NS2 [Im-3] by B3LYP -> computed minimum direct band gap 1.364 eV
CsNiPS4 [I4/mcm] by HSE -> computed VBM–CBM gap 2.97 eV